formula	space group	theory	remark	result
Bi2SeS2	Immm	r²SCAN + SOC	The undoped crystal's own electrons and holes change the coefficient by 10 μV/K or more up to 10¹⁹ per cm³ at 600 K and up to 10²⁰ at 900 K, and the second set's often at heavier doping and lower temperature too. Those values, of which some even have their sign reversed, hang on the gap, and on giving electrons and holes the same relaxation time. r2SCAN usually makes a gap too narrow. HSE06 gives these bands a gap of 0.41 eV	intrinsic c-axis thermopower at 300 K -127 μV K⁻¹; intrinsic c-axis thermopower at 600 K -184 μV K⁻¹; intrinsic c-axis thermopower at 900 K -187 μV K⁻¹
ThGeS	I4/mmm	HSE06 + SOC	-	Seebeck coefficient α at 300 K without doping 34 μV K⁻¹; Seebeck coefficient α at 600 K without doping 55 μV K⁻¹; Seebeck coefficient α at 900 K without doping 57 μV K⁻¹
Cd3ZnTe4	P-43m	HSE06 + SOC	-	Seebeck coefficient α at 900 K without doping -510 μV K⁻¹
CuP10	P-1	HSE06 + SOC	-	Seebeck coefficient α at 900 K without doping -280 μV K⁻¹
GaSe2	P1	r²SCAN + SOC	The undoped crystal's own electrons and holes change the coefficient by 10 μV/K or more up to 10¹⁸ per cm³ at 900 K, and the second set's often at heavier doping and lower temperature too. Those values hang on the gap, and on giving electrons and holes the same relaxation time. r2SCAN usually makes a gap too narrow. HSE06 gives these bands a gap of 1.57 eV	Seebeck coefficient α at 600 K without doping -611 μV K⁻¹; Seebeck coefficient α at 900 K without doping -437 μV K⁻¹
SrCaMgP2	Cmc2_1	r²SCAN + SOC	-	Seebeck coefficient α at 900 K without doping -306 μV K⁻¹
HoCuPb	P6_3mc	r²SCAN + SOC	The undoped crystal's own electrons and holes change the coefficient by 10 μV/K or more up to 10²⁰ per cm³ at 300 K, up to 10²⁰ at 600 K and up to 10²¹ at 900 K, and the second set's often at heavier doping and lower temperature too. Those values, of which some even have their sign reversed, hang on the overlap, and on giving electrons and holes the same relaxation time. r2SCAN can close a real gap. In the DFT code and without spin-orbit coupling, HSE06 gives these bands no gap	Seebeck coefficient along a at zero doping and T = 300 K -14 μV K⁻¹; Seebeck coefficient along a at zero doping and T = 600 K -26 μV K⁻¹; Seebeck coefficient along a at zero doping and T = 900 K -33 μV K⁻¹; intrinsic c-axis thermopower at 300 K -18 μV K⁻¹; intrinsic c-axis thermopower at 600 K -31 μV K⁻¹; intrinsic c-axis thermopower at 900 K -37 μV K⁻¹
HfNiSi	Pnma	r²SCAN + SOC	The undoped crystal's own electrons and holes change the coefficient by 10 μV/K or more up to 10²⁰ per cm³ at 300 K, up to 10²¹ at 600 K and up to 10²¹ at 900 K, and the second set's often at heavier doping and lower temperature too. Those values, of which some even have their sign reversed, hang on the overlap, and on giving electrons and holes the same relaxation time. HSE06 gives these bands no gap	Seebeck coefficient α at 300 K without doping -44 μV K⁻¹; Seebeck coefficient α at 600 K without doping -48 μV K⁻¹; Seebeck coefficient α at 900 K without doping -52 μV K⁻¹
TbIrSi3	I4mm	HSE06	-	Seebeck coefficient along a at zero doping and T = 300 K 2 μV K⁻¹; Seebeck coefficient along a at zero doping and T = 600 K 4 μV K⁻¹; Seebeck coefficient along a at zero doping and T = 900 K 3 μV K⁻¹; intrinsic c-axis thermopower at 300 K 3 μV K⁻¹; intrinsic c-axis thermopower at 600 K 7 μV K⁻¹; intrinsic c-axis thermopower at 900 K 10 μV K⁻¹
CaPtP	Pmc2_1	r²SCAN + SOC	The undoped crystal's own electrons and holes change the coefficient by 10 μV/K or more up to 10²⁰ per cm³ at 300 K, up to 10²⁰ at 600 K and up to 10²¹ at 900 K, and the second set's often at heavier doping and lower temperature too. Those values, of which some even have their sign reversed, hang on the overlap, and on giving electrons and holes the same relaxation time. r2SCAN can close a real gap. HSE06 gives these bands no gap	Seebeck coefficient along a at zero doping and T = 300 K -52 μV K⁻¹; Seebeck coefficient along a at zero doping and T = 600 K -67 μV K⁻¹; Seebeck coefficient along a at zero doping and T = 900 K -68 μV K⁻¹; Seebeck coefficient along b at zero doping and T = 300 K -20 μV K⁻¹; Seebeck coefficient along b at zero doping and T = 600 K -34 μV K⁻¹; Seebeck coefficient along b at zero doping and T = 900 K -56 μV K⁻¹
BiAs2S4	P1	HSE06 + SOC	-	undoped Seebeck coefficient along the best-conducting direction at 900 K -408 μV K⁻¹; intrinsic thermopower along the second most conductive direction at 900 K -120 μV K⁻¹; Seebeck coefficient S of the undoped material at 900 K along the principal axis of lowest conductivity 371 μV K⁻¹
AgAsS	Pnma	HSE06 + SOC	-	Seebeck coefficient α at 600 K without doping -102 μV K⁻¹; Seebeck coefficient α at 900 K without doping -108 μV K⁻¹
CaSc2Te4	P2/m	HSE06 + SOC	-	Seebeck coefficient S of the undoped material at 300 K along the principal axis of lowest conductivity 106 μV K⁻¹; Seebeck coefficient S of the undoped material at 600 K along the principal axis of lowest conductivity -33 μV K⁻¹; Seebeck coefficient S of the undoped material at 900 K along the principal axis of lowest conductivity -78 μV K⁻¹
zinc tin arsenide	P-4m2	r²SCAN + SOC	The undoped crystal's own electrons and holes change the coefficient by 10 μV/K or more up to 10¹⁸ per cm³ at 300 K, up to 10¹⁹ at 600 K and up to 10²⁰ at 900 K, and the second set's often at heavier doping and lower temperature too. Those values, of which some even have their sign reversed, hang on the gap, and on giving electrons and holes the same relaxation time. r2SCAN usually makes a gap too narrow. HSE06 gives these bands a gap of 0.42 eV	Seebeck coefficient along a at zero doping and T = 300 K -166 μV K⁻¹; Seebeck coefficient along a at zero doping and T = 600 K -139 μV K⁻¹; Seebeck coefficient along a at zero doping and T = 900 K -114 μV K⁻¹; intrinsic c-axis thermopower at 300 K -156 μV K⁻¹; intrinsic c-axis thermopower at 600 K -129 μV K⁻¹; intrinsic c-axis thermopower at 900 K -87 μV K⁻¹
Li4Ba3Sb4	Immm	r²SCAN + SOC	The undoped crystal's own electrons and holes change the coefficient by 10 μV/K or more up to 10²⁰ per cm³ at 300 K, up to 10²⁰ at 600 K and up to 10²⁰ at 900 K, and the second set's often at heavier doping and lower temperature too. Those values, of which some even have their sign reversed, hang on the overlap, and on giving electrons and holes the same relaxation time. r2SCAN can close a real gap. HSE06 gives these bands a gap of 0.02 eV	Seebeck coefficient α at 300 K without doping 2 μV K⁻¹; Seebeck coefficient α at 600 K without doping 3 μV K⁻¹; Seebeck coefficient α at 900 K without doping -3 μV K⁻¹
La2HfN2S2	I4/mmm	r²SCAN + SOC	The undoped crystal's own electrons and holes change the coefficient by 10 μV/K or more up to 10¹⁸ per cm³ at 900 K, and the second set's often at heavier doping and lower temperature too. Those values hang on the gap, and on giving electrons and holes the same relaxation time. r2SCAN usually makes a gap too narrow. HSE06 gives these bands a gap of 1.62 eV	Seebeck coefficient along a at zero doping and T = 600 K 84 μV K⁻¹; Seebeck coefficient along a at zero doping and T = 900 K 64 μV K⁻¹; intrinsic c-axis thermopower at 600 K -697 μV K⁻¹; intrinsic c-axis thermopower at 900 K -637 μV K⁻¹
CuGaTeS	Cc	HSE06 + SOC	-	undoped Seebeck coefficient along the best-conducting direction at 900 K -593 μV K⁻¹; intrinsic thermopower along the second most conductive direction at 900 K -578 μV K⁻¹; Seebeck coefficient S of the undoped material at 900 K along the principal axis of lowest conductivity -456 μV K⁻¹
YbGa5	I4/mmm	r²SCAN + SOC	The undoped crystal's own electrons and holes change the coefficient by 10 μV/K or more up to 10²¹ per cm³ at 300 K, up to 10²¹ at 600 K and up to 10²¹ at 900 K, and the second set's often at heavier doping and lower temperature too. Those values, of which some even have their sign reversed, hang on the overlap, and on giving electrons and holes the same relaxation time. r2SCAN can close a real gap	Seebeck coefficient along a at zero doping and T = 300 K -27 μV K⁻¹; Seebeck coefficient along a at zero doping and T = 600 K -32 μV K⁻¹; Seebeck coefficient along a at zero doping and T = 900 K -29 μV K⁻¹; intrinsic c-axis thermopower at 300 K -22 μV K⁻¹; intrinsic c-axis thermopower at 600 K -34 μV K⁻¹; intrinsic c-axis thermopower at 900 K -37 μV K⁻¹
Rb5InPb8	R-3m	r²SCAN + SOC	The undoped crystal's own electrons and holes change the coefficient by 10 μV/K or more up to 10¹⁹ per cm³ at 600 K and up to 10²⁰ at 900 K, and the second set's often at heavier doping and lower temperature too. Those values hang on the gap, and on giving electrons and holes the same relaxation time. r2SCAN usually makes a gap too narrow. HSE06 gives these bands a gap of 0.50 eV	Seebeck coefficient α at 300 K without doping -135 μV K⁻¹; Seebeck coefficient α at 600 K without doping -26 μV K⁻¹
CdSnSbP	Cc	r²SCAN + SOC	The undoped crystal's own electrons and holes change the coefficient by 10 μV/K or more up to 10¹⁸ per cm³ at 600 K and up to 10¹⁹ at 900 K, and the second set's often at heavier doping and lower temperature too. Those values, of which some even have their sign reversed, hang on the gap, and on giving electrons and holes the same relaxation time. r2SCAN usually makes a gap too narrow. HSE06 gives these bands a gap of 0.56 eV	Seebeck coefficient S of the undoped material at 300 K along the principal axis of lowest conductivity -383 μV K⁻¹; Seebeck coefficient S of the undoped material at 600 K along the principal axis of lowest conductivity -202 μV K⁻¹; Seebeck coefficient S of the undoped material at 900 K along the principal axis of lowest conductivity -144 μV K⁻¹
K2NaGaAs2	Ibam	HSE06 + SOC	-	Seebeck coefficient α at 900 K without doping -804 μV K⁻¹
Ge2SeS	R3m	HSE06 + SOC	-	Seebeck coefficient along a at zero doping and T = 300 K -784 μV K⁻¹; Seebeck coefficient along a at zero doping and T = 600 K -440 μV K⁻¹; Seebeck coefficient along a at zero doping and T = 900 K -315 μV K⁻¹; intrinsic c-axis thermopower at 600 K 238 μV K⁻¹; intrinsic c-axis thermopower at 900 K 167 μV K⁻¹
Ag8Te3Se	P1	HSE06 + SOC	-	Seebeck coefficient S of the undoped material at 300 K along the principal axis of lowest conductivity -153 μV K⁻¹; Seebeck coefficient S of the undoped material at 600 K along the principal axis of lowest conductivity -98 μV K⁻¹; Seebeck coefficient S of the undoped material at 900 K along the principal axis of lowest conductivity -80 μV K⁻¹
BaPt4As6	C2/c	r²SCAN + SOC	The undoped crystal's own electrons and holes change the coefficient by 10 μV/K or more up to 10¹⁸ per cm³ at 600 K and up to 10¹⁹ at 900 K, and the second set's often at heavier doping and lower temperature too. Those values, of which some even have their sign reversed, hang on the gap, and on giving electrons and holes the same relaxation time. r2SCAN usually makes a gap too narrow. HSE06 gives these bands a gap of 0.64 eV	Seebeck coefficient S of the undoped material at 300 K along the principal axis of lowest conductivity 278 μV K⁻¹; Seebeck coefficient S of the undoped material at 600 K along the principal axis of lowest conductivity 142 μV K⁻¹; Seebeck coefficient S of the undoped material at 900 K along the principal axis of lowest conductivity 65 μV K⁻¹